ScNa2AsSe2S2 (space group No. 10) was studied in HSE06, where its volume equals 22 Å³ per atom.
Within AM05, AlLaO3 (space group No. 74) is found to have a calculated band gap of 3.8 eV. Measurements on AlLaO3 (perovskite) find a band gap of 5.6 eV (d-state bandgap).
Within PBEsol+DMFT at 600 K with J = 0.35 eV and a fixed double counting, Ga6Cr2Zr3 (space group No. 59) (j: 0.35, double counting: fixed, bands: pbesol, kelvin: 600) is found to have a magnetic ions' share of the states at the poorer edge of the gap by DMFT, taken as 0 if there is no gap or a wide band sets it of 0.00 %.
CuErGe (space group No. 186) was studied in r2SCAN, where its density equals 9.24 g/cm³, its energy above competing phases equals -61 meV/atom and its states at Fermi level equals 0.12 per eV per atom.